Calculated properties

Formula  Symmetry  Method  Result
rutile SnO₂  P4₂/mnm  WC  cell volume V (Z = 2) 75.50 Å³
In₂PdNi  P4/mmm  PBEsol  volume of the conventional unit cell (4 atoms) 64.47 Å³
Ca₂SbH  P4/nmm  HSE06  cell volume 183.6 Å³; number of atoms in the cell 8; volume per atom 22.95 Å³
MgBe₂Zn₂Te₅  R3m  PET-OMAD-S (machine-learned potential)  conventional cell volume (hexagonal axes, 30 atoms) 796.9 Å³
NaCuI₂  P4/mmm  LDA  unit-cell volume 101.2 Å³; number of formula units Z 1; volume per atom 25.31 Å³
TiNbMo₂  Imm2  PET-OMat-S (machine-learned potential)  unit cell volume (8 atoms) 132.0 Å³
In₂BiSb  P2/m  r2SCAN+rVV10  volume of the conventional unit cell (Z = 2) 277.6 Å³
ScPt2Hg  P4/mmm  WC  volume of the conventional unit cell (4 atoms) 68.03 Å³